DFT results

According to r²SCAN, NiGaO2 (P2_1/m, #11) has a total magnetic moment per formula unit of 0.00 μB.

At the r²SCAN level, BaSi2B2O8 (Pnma, #62) shows a magnetic moment of 0.00 μB per formula unit.

According to GGA-PBE, TaMn3Zn4 (Cmmm, #65) (remark: another spin order may be lower) has a total magnetic moment per formula unit of 7.85 μB.

According to revTPSS, MoPt2-type VPt2 has a magnetic moment of 0.00 μB/formula unit.

At the r²SCAN+rVV10 level, ZnSnSe2 (Pnma, #62) shows a net moment per formula unit of 0.00 μB.

At the HSE06 level, Li2CaTa2O7 (I4/mmm) shows a total magnetic moment per formula unit of 0.00 μB.

According to r²SCAN, Sc2MnAg (P4/mmm, #123) has a net moment of 1.97 μB/formula unit.

At the r²SCAN+U level, Fr2CoSiO4 (Cmc21) shows a net moment per formula unit of 0.00 μB.

According to r²SCAN+rVV10, ScSeBr (P3m1, #156) has a magnetic moment per formula unit of 0.00 μB.

According to r²SCAN, Li4HfTiO6 (C2/c, #15) has a magnetic moment per formula unit of 0.00 μB.

At the r²SCAN level, CuInGeSe4 (I-4, #82) shows a total spin moment of 0.00 μB per formula unit.

According to r²SCAN, Mg3Ga2O4 (R-3m, #166) has a M_tot per f.u. of 0.00 μB.

According to r²SCAN, ScCo3Al4 (Im-3m) (remark: another spin order may be lower) has a magnetic moment per formula unit of 1.60 μB.

According to TM, Ni9AuBi2 (P4/mmm, #123) (remark: another spin order may be lower) has a net magnetic moment of 1.31 μB/formula unit.

At the GGA-PBEsol level, BaLaFeSbO6 (Cm) (remark: another spin order may be lower) shows a magnetic moment per formula unit of 4.01 μB.

According to r²SCAN, W7Al (Im-3m) (remark: the magnetic order is undecided) has a magnetic moment of 0.3 μB/formula unit.

At the r²SCAN level, HfZr7V16O56 (R-3) shows a net moment per formula unit of 0.00 μB.

According to r²SCAN+U, Ag2VO4 (P-1, #2) has a total magnetic moment of 0.00 μB/formula unit.

At the v2-sregTM level, Y2CrPt3Si4 (P-4m2, #115) (remark: other calculations of this phase find no net moment) shows a net magnetic moment of 2.46 μB/formula unit.

At the r²SCAN level, Co4GaAl3 (Pmmm, #47) shows a net moment per formula unit of 0.00 μB.

According to GGA-PBE, NiO (Fm-3m) (remark: not the ground state) has a magnetic moment of 1.75 μB/formula unit.

According to PBE+U, K4Cu3NiF12 (Im-3m) (remark: another spin order may be lower) has a magnetic moment of 1.0 μB/formula unit.

According to r²SCAN+U, YCrO3 (R3c, #161) has a total magnetic moment of 0.00 μB/formula unit.

According to r²SCAN, Ti2Co2Ir2BeZn (R-3m, #166) has a total magnetic moment per formula unit of 0.00 μB.